Calculated properties

We ran r²SCAN on MgPdPt14 (P4/mmm) and found that its L* value is 90, its CIELAB a* is 0.00, its b* is 6 and its CIELAB chroma is 6.
We ran r²SCAN on AsBLa2Pd6 (R-3m) and found that its L* value is 76, its CIELAB a* is -1, its b* is 9 and its CIELAB chroma is 9.
We ran r²SCAN on LaRh3Sn2 (P6mm) and found that its L* value is 75, its CIELAB a* is 5, its b* is 8 and its CIELAB chroma is 9.
We ran r²SCAN on As2MgPd6 (C2/m) and found that its L* value is 76, its CIELAB a* is 4, its b* is 4 and its CIELAB chroma is 5.
When AuSiY (P-6m2) is calculated with r²SCAN, the L* value is 73, the CIELAB a* is 5, the b* is 27 and the CIELAB chroma is 27.
We ran r²SCAN on Pd6Pt5Sn (Cmmm) and found that its L* value is 86, its CIELAB a* is 1, its b* is 4 and its CIELAB chroma is 4.
When CaIn4Ni (Cmcm) is calculated with r²SCAN, the L* value is 84, the CIELAB a* is 1, the b* is 2 and the CIELAB chroma is 2.
We ran r2SCAN+rVV10 on Ga3SeTe4Y8 (R-3m) and found that its L* value is 63, its CIELAB a* is 4, its b* is -1 and its CIELAB chroma is 4.
When BBi2O5 (Cmc2_1) is calculated with r²SCAN, the L* value is 42, the CIELAB a* is -6, the b* is -2 and the CIELAB chroma is 6.
We ran r²SCAN on DyGe2Ir (Immm) and found that its L* value is 71, its CIELAB a* is 0.00, its b* is 0.00 and its CIELAB chroma is 0.00.
We ran r²SCAN on Pd7Sb2Zn (I4/mmm) and found that its L* value is 82, its CIELAB a* is 0.00, its b* is 3 and its CIELAB chroma is 3.
When Ba3Ag2Al7 (R-3m) is calculated with r²SCAN, the L* value is 82, the CIELAB a* is -3, the b* is 4 and the CIELAB chroma is 5.
We ran r²SCAN on Mo3PdTi4 (Pmmm) and found that its L* value is 80, its CIELAB a* is 1, its b* is 3 and its CIELAB chroma is 3.
We ran r²SCAN on HfMoTi2 (P4/mmm) and found that its L* value is 79, its CIELAB a* is 1, its b* is 2 and its CIELAB chroma is 2.
We ran r²SCAN on YNi3Zn2 (Cmmm) and found that its L* value is 82, its CIELAB a* is -2, its b* is 5 and its CIELAB chroma is 5.
When Nb2Ta3W3 (Immm) is calculated with r²SCAN, the L* value is 79, the CIELAB a* is 1, the b* is 2 and the CIELAB chroma is 2.
We ran r²SCAN on Y2Ir2Al (Immm) and found that its L* value is 72, its CIELAB a* is 6, its b* is 3 and its CIELAB chroma is 6.
We ran r²SCAN on CoLa6Mg2Ru (Fm-3m) and found that its L* value is 79, its CIELAB a* is -2, its b* is 12 and its CIELAB chroma is 12.
When CaIn6Ir6 (Immm) is calculated with r²SCAN, the L* value is 80, the CIELAB a* is -3, the b* is 7 and the CIELAB chroma is 7.
When AgCa4Rh (C2/c) is calculated with r²SCAN, the L* value is 81, the CIELAB a* is -1, the b* is 10 and the CIELAB chroma is 10.
We ran r²SCAN on La2Au3Ge (Fmmm) and found that its L* value is 75, its CIELAB a* is -2, its b* is 8 and its CIELAB chroma is 8.